Simulation summary

Cs3Ag2 (C2/m, no. 12) / DFT-PBEsol / net moment: 0.00 μB/formula unit
URuGa5 (P4/mmm) / optB86b-vdW (remark: not the ground state) / net moment: 1.44 μB/formula unit
LaFe4Si12 (Im-3, no. 204) / DFT-r2SCAN (remark: the magnetic order is undecided) / net moment: 0.00 μB/formula unit
BiIrO4 (C2/c) / DFT-r2SCAN / net moment: 0.00 μB/formula unit
SrTh4N5 (P4/nmm, no. 129) / r²SCAN+rVV10 / net moment: 0.00 μB/formula unit
Na2HoSi2 (I4/mmm, no. 139) / DFT-r2SCAN (remark: 4f moments left out) / net moment: 0.00 μB/formula unit
K2TiO3 (Cmcm, no. 63) / DFT-HSE06 / net moment: 0.00 μB/formula unit
CoNi2Pt (Pmm2) / DFT-r2SCAN / net moment: 3.90 μB/formula unit
ScRu3C (Pm-3m, no. 221) / r²SCAN+rVV10 / net moment: 0.00 μB/formula unit
Cu2Nb3S6 (P3m1, no. 156) / r²SCAN+rVV10 / net moment: 0.14 μB/formula unit
U2RuGa8 (P4/mmm, no. 123) / DFT-r2SCAN / net moment: 0.00 μB/formula unit
EuIn2Ge2 (P4mm) / DFT-PBEsol (remark: another spin order may be lower) / net moment: 6.89 μB/formula unit
V3Mo2O12 (P-1, no. 2) / DFT-r2SCAN / net moment: 0.00 μB/formula unit
LiAlF4 (C2/m, no. 12) / DFT-r2SCAN / net moment: 0.00 μB/formula unit
SrCu3O4 (Cmmm, no. 65) / WC / net moment: 0.00 μB/formula unit
Fe7Sn (I4/mmm, no. 139) / DFT-PBEsol (remark: another spin order may be lower) / net moment: 15.72 μB/formula unit
Gd4Si3S12 (P21/c, no. 14) / DFT-r2SCAN (remark: the magnetic order is undecided) / net moment: 14.00 μB/formula unit
TiVF6 (Fm-3m, no. 225) / DFT-PBE / net moment: 0.00 μB/formula unit
SrN2 (C2/c, no. 15) / DFT-r2SCAN / net moment: 0.00 μB/formula unit
ZrSn2 (Fddd, no. 70) / DFT-r2SCAN / net moment: 0.00 μB/formula unit
Ni3N (Cmmm, no. 65) / DFT-r2SCAN / net moment: 0.00 μB/formula unit
TlNbO3 (P4mm, no. 99) / r²SCAN+rVV10 / net moment: 0.00 μB/formula unit
Ta3O2 (P4/mmm, no. 123) / DFT-r2SCAN / net moment: 0.00 μB/formula unit
ScPd2B (P6222, no. 180) / DFT-r2SCAN / net moment: 0.00 μB/formula unit